Ca2UCdO6 in Fm-3m by r2SCAN => calculated E_g (direct) 1.920 eV
SnTiSr2O6 in Fm-3m by r2SCAN+rVV10 (remark: doubtful) => electron effective mass 3.22 m₀
Mo2Si2O7 in P-31m by r2SCAN+U => atomic volume 13.3 Å³ per atom
CoGeTe in Pbca, Se on Te's site, in the growth that favours it most by r2SCAN with HSE06 band edges => defect formation energy E^f for a mid-gap Fermi level 0.24 eV
PdNbB in Cmcm by r2SCAN => zz component of the Nb electric-field-gradient tensor in its principal axis system -2.13 ×10²¹ V/m², EFG asymmetry parameter η at the Nb site 0.47, magnitude of the Nb quadrupole coupling constant 16.5 MHz, position of the highest-frequency peak in the niobium NQR spectrum 2.70 MHz, zz component of the Pd electric-field-gradient tensor in its principal axis system -1.87 ×10²¹ V/m², EFG asymmetry parameter η at the Pd site 0.73
Ta4TiS8 in P63/mmc by r2SCAN => relative change in magnetic moment per unit volumetric strain, (dM/M)/(dV/V) 6.56, bulk modulus (K) 77.2 GPa
CaLaGa2 in P4/mmm by r2SCAN => plasma energy 4.44 eV, r.m.s. Fermi speed 5.78 ×10⁵ m/s, ρ_0λ product 15.4 ×10⁻¹⁶ Ω m², minimum plasma energy ħω_p 4.36 eV, max. plasma freq. 4.61 eV, product of bulk resistivity and mean free path (ρ_0λ) along the optimal axis 13.7 ×10⁻¹⁶ Ω m²
SnIn6Mg in P4/mmm by r2SCAN => formation energy from the elements 0.00 eV/atom
SnHf2N in R-3m, constrained to the Ti2SnN lattice by LDA => average DOS within approximately ±0.2 eV of the Fermi level 0.403 states/eV per atom, mean Fermi speed 6.582 10⁵ m/s
Pd6ZrTe in P4/mmm by r2SCAN => density of states at the Fermi level 0.52 per eV per atom
non-crystalline Sn0.7Ge0.3O2 by r2SCAN+rVV10 (remark: a learned potential made the glass) => minimum thermal conductivity at 300 K (Cahill-Pohl model) 0.90 W/m-K, Cahill–Pohl κ_min in the high-temperature limit 1.0 W/m-K, P-wave velocity V_P 4.82 km s⁻¹, shear wave speed 2.53 km s⁻¹
MnFeXeF8 in P2/m by r2SCAN+rVV10 => G 11 GPa, Young's modulus (Y) 28 GPa
C12H12HoNaO12 in C2221 by r2SCAN+rVV10 => exfoliation energy E_exf with the layer frozen at its bulk geometry 246.9 meV Å⁻², interlayer spacing in the crystal 15.12 Å, min. interlayer contact length 1.59 Å
AgGaP2S6 in C2 by r2SCAN+rVV10 => sliding energy barrier 1.15 meV Å⁻²
Cu2CdGeSe4 (copper cadmium germanium selenide) in Pmn21 by r2SCAN => G 24.7 GPa, Young's modulus (Y) 65.6 GPa, Poisson ratio 0.33, density ρ 5.64 g/cc, bulk modulus (K) 63.1 GPa, A_U 0.26; vs experiment: density 5.686 g/cm³ (wurtz-stannite, 300 K, X-ray)
Al2InN3 in Imm2, +1.2% (001) biaxial strain by HSE06+BSE => 589 nm refractive index with excitonic contributions included 2.389
OsAl in Pm-3m, (211) surface by PBEsol => surface energy 2.82 J/m2
ordered ScMg0.25Zn0.75 in P4/mmm by r2SCAN => (ρλ)_max (worst transport axis) 25.4 ×10⁻¹⁶ Ω m²
BaHfSe3 in C2221 by r2SCAN+rVV10 => average volume of barium atoms by Bader partitioning 28.8 Å3, average volume of hafnium atoms by Bader partitioning 12.8 Å3, average volume of selenium atoms by Bader partitioning 32.8 Å3
ordered HgTe0.8S0.2 in R3m by r2SCAN+rVV10 => formation energy from the elements -0.14 eV/atom
non-crystalline Sb0.4Te0.28Se0.32 by r2SCAN+rVV10 (remark: a learned potential made the glass; its conductivities tend to be high) => minimum thermal conductivity at 300 K (Cahill-Pohl model) 0.24 W/m-K, Cahill–Pohl κ_min in the high-temperature limit 0.25 W/m-K, P-wave velocity V_P 2.23 km s⁻¹, shear wave speed 1.16 km s⁻¹
RuV2Ge in Ama2 by r2SCAN => atomic volume 13.3 Å³ per atom
Ba2Ca2P2O in I4/mmm, holes by HSE06+SOC => Seebeck coefficient at 900 K and a carrier concentration of 1e+18 cm⁻³ 608 μV K⁻¹, Seebeck coefficient at 900 K and a carrier concentration of 1e+19 cm⁻³ 418 μV K⁻¹, Seebeck coefficient at 900 K and a carrier concentration of 1e+20 cm⁻³ 235 μV K⁻¹, Seebeck coefficient at 900 K and a carrier concentration of 1e+21 cm⁻³ 115 μV K⁻¹
Y3La4CaTe8 in R-3m by r2SCAN+rVV10 => ε_2^inter(3 eV) 1.9, ε_2^inter(5 eV) 9.7